Calculated properties

Crystal	Space group	Functional	Cell volume (20 atoms) [Å³]
CsB2F7	Pba2	GGA-PBE	365.8